Computed values

Cd3 Se2 Te1 (Fdd2, #43) by r2SCAN+rVV10 → unit cell volume 2910 Å³, number of atoms in the cell 96, volume per atom 30.31 Å³
cubic Rb3Bi by PET-OMAD-S (machine-learned potential) → unit cell volume 708.6 Å³, number of atoms in the cell 16, volume per atom 44.29 Å³
Pd1 Rb2 S12 Si5 (P4/n, #85) by DFT-r2SCAN → unit cell volume (Z = 4) 2291 Å³
24R-SiC (R3m, #160) by non-SCC DFTB (tight binding) → unit cell volume (hexagonal axes) 505.9 Å³, number of formula units Z 24
α-MnTe (P63/mmc) by RPBE → unit cell volume (Z = 2) 99.03 Å³
Bi2 O6 Pb1 Sn1 (R32, #155) by MACE-MPA-0 (machine-learned potential) → unit cell volume (hexagonal axes) 526.3 Å³, number of atoms in the cell 30
ordered Rb0.75K0.25I (Cmmm, #65) by SCAN+rVV10 → unit cell volume (16 atoms) 758.5 Å³
As1 Na3 S4 (I-43m, #217) by DFT-PBE → unit cell volume (Z = 2) 363.6 Å³, volume per atom 22.73 Å³
In5 Sc1 Ti4 (P4/mmm, #123) by MACE-MPA-0 (machine-learned potential) → unit cell volume (Z = 1) 197.0 Å³
ordered In0.5Ga0.5S (P21/m, #11) by DFT (LDA) → unit cell volume 202.5 Å³, number of atoms in the cell 8
ordered ScMg0.5Zn0.5Rh2 (R-3m, #166) by DFT-r2SCAN → unit cell volume (hexagonal axes) 364.3 Å³, number of atoms in the cell 24
Ba1 Co2 Si2 (I4/mmm, #139) by TM → unit cell volume (10 atoms) 180.1 Å³